Simulation summary

formula	space group	system	method	remark	result
Ba2InSbSe5	Cmc21	interstitial H, in the growth that favours it most	r2SCAN+rVV10 with HSE06 band edges	By its imaginary polar vibration the perfect crystal would distort at 0 K, and these numbers are for the undistorted form	formation energy for E$_{F}$ in the middle of the band gap 1.23 eV
Ti$_{2}$Ta$_{2}$Nb$_{3}$	C2/m, No. 12	-	r²SCAN	-	elastic modulus c$_{46}$ -14.0 GPa
TiRuP (20$\bar{2}$1) surface	P$\bar{6}$2m, No. 189	-	r2SCAN+rVV10	-	surface energy 2.2 J/m2
Fe$_{2}$CoPt (100) surface	I$\bar{4}$m2, No. 119	3.6 Å thick film	HSE	-	magnetization M 2.3 Bohr magnetons per atom